Compound & Space group & Theory & Result \\
\hline
LiCr$_{2}$F$_{6}$ & P1 & r2SCAN+U & density ρ 3.52 g/cc; E$_{compound}$ − E$_{competing}$ phases 30 meV per atom \\
Na$_{2}$FeO$_{3}$ & Fddd & r2SCAN+U & density ρ 3.88 g/cc \\